Calculated properties

InGa5Se5S in Cm, monoclinic, at 1 GPa / rVV10 / lowest optical phonon at the zone centre (negative if imaginary) 51.12 cm⁻¹
K3LiPb3O8 in R-3m, rhombohedral / r2SCAN / shear modulus 38.0 GPa / Young's modulus 96.8 GPa / Poisson ratio 0.27 / density 6.18 g/cm³ / hydrostatic bulk modulus 69.7 GPa / universal anisotropy index 0.56